DFT results

We ran r²SCAN on stannite Cu$_{2}$ZnSiTe$_{4}$ (temperature: 300, grain: 1) and found that its κ$_{L}$ along c at 300 K (r2SCAN-BTE) is 7.36 W/mK. We ran r2SCAN+rVV10 on BeTe (beryllium telluride) in P6$_{3}$mc (temperature: 300) and found that its κ$_{L}$ along c at 300 K (r2SCAN-BTE) is 47.18 W/mK. We ran r2SCAN+rVV10 on chalcopyrite MgSnSb$_{2}$ (temperature: 300) and found that its κ$_{L}$ along c at 300 K (r2SCAN-BTE) is 7.96 W/mK. We ran r²SCAN on Pt$_{4}$AsS$_{7}$ in P2/m (temperature: 300) and found that its κ$_{L}$ along c at 300 K (r2SCAN-BTE) is 7.55 W/mK. When Be$_{2}$PN$_{3}$ in Cmc2$_{1}$ (temperature: 300) is calculated with r2SCAN+rVV10, the κ$_{L}$ along c at 300 K (r2SCAN-BTE) is 144.86 W/mK. When BSF in P63mc (temperature: 300, grain: 20) is calculated with r2SCAN+rVV10, the κ$_{L}$ along c at 300 K (r2SCAN-BTE) is 1.26 W/mK. We ran r²SCAN on Ru$_{3}$IrSb$_{9}$Te$_{3}$ in R3 (temperature: 300, grain: 50) and found that its κ$_{L}$ along c at 300 K (r2SCAN-BTE) is 12.66 W/mK and its proportion of κ$_{lat}$ remaining with grain-boundary scattering in 50 nm grains at 300 K (r²SCAN meta-GGA) is 29 %. We ran r²SCAN on ordered Mg$_{0.25}$Zn$_{0.75}$S in P$\bar{4}$3m (temperature: 300) and found that its κ$_{L}$ along c at 300 K (r2SCAN-BTE) is 18.67 W/mK and its increase in κ$_{L}$ from natural abundance to isotopically pure at 300 K in r2SCAN is 3.7 %. When NaLuF$_{4}$ (sodium lutetium tetrafluoride) in P3 (temperature: 300) is calculated with r²SCAN, the κ$_{L}$ along c at 300 K (r2SCAN-BTE) is 2.62 W/mK. We ran r²SCAN on CaAl$_{2}$O$_{4}$ (calcium monoaluminate) in P2$_{1}$ (temperature: 300) and found that its κ$_{L}$ along c at 300 K (r2SCAN-BTE) is 2.82 W/mK. We ran r²SCAN on Ga$_{4}$Zr$_{3}$O$_{12}$ in C2/m (temperature: 300) and found that its κ$_{L}$ along c at 300 K (r2SCAN-BTE) is 4.52 W/mK. When Bi$_{2}$SnTe$_{4}$ in R$\bar{3}$m is calculated with r2SCAN+rVV10, the κ$_{L}$ along c at 300 K (r2SCAN-BTE) is 0.59 W/mK, the r2SCAN BTE mean free path Λ$_{50}$ at 50% thermal conductivity accumulation at 300 K is 14.1 nm, the r2SCAN-BTE orientationally averaged lattice thermal conductivity at 300 K in the isotopically pure limit is 1.17 W/mK and the four-phonon scattering fraction for heat-carrying modes at 300 K from the Boltzmann transport equation with r2SCAN is 10.0 %. When ScSbTe$_{3}$ in P3m1 (temperature: 300) is calculated with r2SCAN+rVV10, the κ$_{L}$ along c at 300 K (r2SCAN-BTE) is 0.74 W/mK.